r²SCAN gives Co2ZnSi (No. 123) an energy above the ground-state hull of 0.0 meV per atom, an E_coh per atom of 4.17 eV per atom and a mass density of 8.05 g/cm3.

r²SCAN gives KCmS4 (No. 125) an average volume per atom of 24 Å³/atom.

HSE06 predicts that KVCl6 (No. 216) (+1% uniaxial strain parallel to [111]) has an average volume per atom of 30 Å³/atom.

r²SCAN predicts that HfTi2Ni2Pd2As4 (No. 6) has a shear modulus G of 64.4 GPa, a modulus of elasticity of 168 GPa, a Poisson coefficient of 0.31, a mass density of 8.52 g/cm3, a B of 143 GPa and an A^U of 0.12.

PBEsol predicts that rhombohedral Bi (R-3m) (-1.5% uniaxial strain along [1-100]) has a lowest Γ-point phonon frequency excluding acoustic modes (imaginary reported as negative) of 66.49 cm-1.

r2SCAN+rVV10 gives the Mössbauer hyperfine parameters of 121Sb in In3Sb (No. 194) a Sb isomer shift δ (vs. InSb) of -2.53 mm/s, a Sb quadrupole coupling constant of -2.91 mm/s, a Sb-site Vzz of 6.63 ×10²¹ V/m² and a Sb quadrupolar asymmetry parameter ηQ of 0.00.

MACE-MPA-0 (machine-learned potential) predicts that keutschite (AgCu2AsS4) has an average volume per atom of 20 Å³/atom.

MACE-MPA-0 (machine-learned potential) predicts that ScAl4N5 (No. 119) has a lowest Γ-point phonon frequency excluding acoustic modes (imaginary reported as negative) of 131.6 cm-1.

r2SCAN+rVV10 predicts that RbBaSbSe4 (No. 11) has a Sb 5p PDOS per atom integrated over occupied states of 2.7, a Se 4p PDOS per atom integrated over occupied states of 4.8 and a centroid of the occupied Se 4p PDOS (E_VBM = 0) of -1.55 eV.

AMSET without the carriers' screening of phonons (r2SCAN's bands fitted to HSE06's, with spin-orbit coupling) predicts that AgMg2GaSe4 (No. 121) has an electron mobility at 600 K (AMSET) of 97 cm² V⁻¹ s⁻¹, a maximum n-type power factor at 600 K (AMSET) of 3.9 μW/(cm K²), an n-type Seebeck coefficient S (10¹⁹ cm⁻³, 600 K, AMSET) of -180 μV/K, a peak n-type ZT at 600 K with an assumed lattice thermal conductivity of 0.20, an electron mobility μe at 600 K along the second-highest-mobility axis (AMSET) of 96 cm² V⁻¹ s⁻¹ and a Fröhlich scattering rate for electrons in the pristine material at 600 K of 89.3 per ps.

r²SCAN gives Y2ScNi2 (No. 12) a closest Ni–Ni contact distance of 2.57 Å, a NN Sc–Ni separation of 2.60 Å and a NN Y–Ni separation of 2.77 Å.

r2SCAN+U predicts that ZnV3O8 (No. 45) has a me* of 5.90 m_0.

r²SCAN predicts that C15 MgCu2 has a ħω_p of 7.7 eV, an RMS Fermi speed of 0.93 ×10⁶ m/s, a ħω_ln of 17 meV, an Allen–Dynes root-mean-square phonon frequency ω2 of 20 meV, an EPC constant λ × second moment of the phonon energy ⟨ω²⟩ of 100 meV² and a phonon energy at which the cumulative electron-phonon coupling λ(ω) reaches half its total of 18 meV.

r2SCAN+rVV10 predicts that Y2Ag3ScTe6 (C2/m) has an electron effective mass along a direction 30° from [101] of 0.66 m_0, an electron effective mass me* along the b direction of 0.80 m_0 and an electron effective mass along a direction 13° from [10−1] of 0.81 m_0.

r2SCAN+rVV10 gives AcSbBr6 (No. 12) an energy above the ground-state hull of 124 meV per atom, an E_coh per atom of 3.34 eV per atom, a mass density of 4.73 g/cm3 and a heat of formation with spin-orbit effects included of -1.396 eV per atom.

r2SCAN+U gives TlCuInF6 (No. 74) a NN Cu–F separation of 1.86 Å, a NN In–F separation of 2.07 Å and a NN Tl–F separation of 2.67 Å.